Simulation summary

formula	space group	theory	result
K₂FeCl₅	C2/c, No. 15	r2SCAN+rVV10	total spin moment 0.00 μB per formula unit
Ta₆W₅Fe	Immm, No. 71	r²SCAN	net moment per formula unit 0.00 μB